Computed values

We ran r2SCAN meta-GGA on Cu2Al5 (R-3m) (-0.8% biaxial strain in the (0001) plane) and found that its density of states within about 0.2 eV of the Fermi level is 0.306 states/eV per atom, its energy relative to the unstrained cell is 1.228 meV/atom and its mean in-plane stress, positive in tension is -1.776 GPa.